Computed values

CaPtH2 [P4/mmm] | PET-OMAD, harmonic (on a structure that the potential relaxed and DFT didn't) | upper edge divided by lower edge of the lowest-frequency gap in the phonon spectrum computed with a machine-learning force field (1 without a gap): 1.07 | EZP (ML potential): 92.7 meV per atom | vibrational entropy at 298 K by a learned potential: 84.0 J/(mol K) | harmonic heat capacity at 298 K by a learned potential: 62.4 J/(mol K)
B2 RuAl [Pm-3m], under 12 GPa | PET-OMAD-S (machine-learned potential) | average linear thermal expansion coefficient at 300 K: 6.800 ppm/K | Grüneisen parameter at 300 K: 1.827 | heat capacity at 300 K under constant pressure: 43.80 J/(mol K) | absolute entropy at 298.15 K: 47.00 J/(mol K)
Cs4HF3 [Pm-3m] | DFT-PBEsol | average high-frequency dielectric constant: 2.681 | average linear thermal expansion coefficient at 300 K: 38.38 ppm/K | Grüneisen parameter at 300 K: 1.742 | heat capacity at 300 K under constant pressure: 194.56 J/(mol K) | absolute entropy at 298.15 K: 351.20 J/(mol K) | orientationally averaged refractive index in the long-wavelength limit: 1.637
C40 CrSi2 [P6_222] | DFT-PBEsol | absolute entropy at 298.15 K: 52.14 J/(mol K); vs experiment: standard entropy = 13.96 cal/(mol K) (298 K)
MgRh6PbB [F-43m] | a learned potential, quasi-harmonic to first order, at constant pressure, on a structure that the potential relaxed and DFT didn't | heat capacity at constant pressure at 300 K by a learned potential: 205.2 J/(mol K)
Ca5Ga3 [I4/mcm] | PBEsol, harmonic, at constant volume | constant-volume heat capacity at 298 K (PBEsol, harmonic approximation): 192.8 J/(mol K)
ZrCu2Zn [Fm-3m], element: Zn | PBEsol, harmonic, at constant volume | constant-volume heat capacity at 298 K (PBEsol, harmonic approximation): 95.2 J/(mol K)
LiMgPtSn [F-43m], element: Pt | PBEsol, harmonic, at constant volume | constant-volume heat capacity at 298 K (PBEsol, harmonic approximation): 91.2 J/(mol K)
Pt3Bi2 [R-3m] | PET-MAD, harmonic (on a structure that the potential relaxed and DFT didn't) | upper edge divided by lower edge of the lowest-frequency gap in the phonon spectrum computed with a machine-learning force field (1 without a gap): 1 | EZP (ML potential): 16.5 meV per atom | vibrational entropy at 298 K by a learned potential: 246.0 J/(mol K) | harmonic heat capacity at 298 K by a learned potential: 122.5 J/(mol K)
Li4Ca3Si4 [Immm] | a learned potential, harmonic, on a structure that the potential relaxed and DFT didn't | upper edge divided by lower edge of the lowest-frequency gap in the phonon spectrum computed with a machine-learning force field (1 without a gap): 1.13 | EZP (ML potential): 43.8 meV per atom | vibrational entropy at 298 K by a learned potential: 289 J/(mol K)
CdHgS2 [R3m] | PET-OMAD-S (machine-learned potential) | lowest ω_opt(Γ) (< 0 if imaginary): 29.83 cm-1 | average linear thermal expansion coefficient at 300 K: 3.902 ppm/K | Grüneisen parameter at 300 K: 0.450 | heat capacity at 300 K under constant pressure: 93.52 J/(mol K) | absolute entropy at 298.15 K: 160.80 J/(mol K)
Si-I, under 8 GPa | PET-OMAD-S (machine-learned potential) | average linear thermal expansion coefficient at 300 K: -1.133 ppm/K | Grüneisen parameter at 300 K: -0.237 | heat capacity at 300 K under constant pressure: 19.41 J/(mol K) | absolute entropy at 298.15 K: 20.07 J/(mol K); vs experiment: Si (Fd-3m) at ambient pressure: Grüneisen parameter = 0.44 (298 K, heat capacity taken from Debye model, expansion and bulk modulus), heat capacity = 20 J/(mol K) (at STP), standard entropy = 18.81 J/(mol K) (298 K); Si (diamond cubic, Fd-3m) at ambient pressure: linear thermal expansion coefficient = 2.6 10⁻⁶/K (300 K)
CsLiBrCl [P4/nmm] | PBEsol, quasi-harmonic to first order, at constant pressure, with the electrons' part, if any | Cp at 300 K (PBEsol): 105.2 J/(mol K)
Bi4Ni5S4 [Fmm2] | PET-OMat, harmonic (on a structure that the potential relaxed and DFT didn't) | upper edge divided by lower edge of the lowest-frequency gap in the phonon spectrum computed with a machine-learning force field (1 without a gap): 1.38 | EZP (ML potential): 28.6 meV per atom | vibrational entropy at 298 K by a learned potential: 520 J/(mol K) | harmonic heat capacity at 298 K by a learned potential: 304 J/(mol K)
Y3Au3Sb4 [I-43d] | r2SCAN, quasi-harmonic to first order, at constant pressure, with the electrons' part, if any | r2SCAN isobaric heat capacity at 300 K: 249 J/(mol K)
YZrTi2Si2 [P4/nmm] | PET-OMat, quasi-harmonic to first order, at constant pressure, on a structure that the potential relaxed and DFT didn't | heat capacity at constant pressure at 300 K by a learned potential: 138.6 J/(mol K)
ZrSb [P213] | PBEsol, quasi-harmonic to first order, at constant pressure | Cp at 300 K (PBEsol): 49.0 J/(mol K)
Yb2O2(CN2) [P-3m1] | PBEsol, harmonic | vibrational contribution to the entropy at T = 298 K from DFT-PBEsol: 150.5 J/(mol K) | min ωph(q) over cell-doubling q (PBEsol, < 0 if imaginary): 15 cm-1 | PBEsol maximum zone-center phonon frequency without the nonanalytic term: 2033 cm-1 | ⟨ωph⟩ from PBEsol: 424 cm-1 | ZPE (PBEsol): 78.9 meV per atom | ω_upper/ω_lower for the first phonon band gap (PBEsol, 1 if none): 1.05
SrCaHg2O4 [R-3m] | a learned potential, harmonic, on a structure that the potential relaxed and DFT didn't | upper edge divided by lower edge of the lowest-frequency gap in the phonon spectrum computed with a machine-learning force field (1 without a gap): 1.58 | EZP (ML potential): 50.0 meV per atom | vibrational entropy at 298 K by a learned potential: 229.6 J/(mol K)